Formula	Symmetry	Theory	Result
Zr₆AlC₄	Cmcm	DFT (r2SCAN)	C44 97.7 GPa; C55 133 GPa; C66 149 GPa
YAgZn₁₁	C2/m	DFT (r2SCAN)	C44 75.8 GPa; C55 55.2 GPa; C66 52.6 GPa; C15 2.6 GPa; C25 1.0 GPa; C35 -0.4 GPa
claudetite (arsenious oxide)	P2₁/c	r2SCAN+rVV10	C46 -0.8 GPa
Nb₅Bi	Cmmm	DFT (r2SCAN)	C11 236 GPa; C12 132 GPa; C13 121 GPa; C22 249 GPa; C23 126 GPa; C33 243 GPa